{"formula": "monoclinic Pb2CaO2Br2", "sg": "C2/m", "xc": "r²SCAN+rVV10", "interlayer sliding barrier [meV/Å^2]": 7.25, "sliding energy barrier (higher value if there are two interlayer gaps) [meV/Å^2]": 7.25}